Calculated properties

Ca2AlMoO5 [Cc] was studied in DFT (r2SCAN), where its Néel temperature equals 340 K, its mean-field ordering temperature equals 696 K, its Weiss temperature θW equals -674 K, its magnon band width equals 140 meV, its speed of the fastest magnons equals 61 km/s and its lowest magnon velocity equals 6.8 km/s.